[r²SCAN+rVV10] Cs3Ba2NpS6 in C2/m: conventional cell volume = 803.5 Å³, number of formula units Z = 2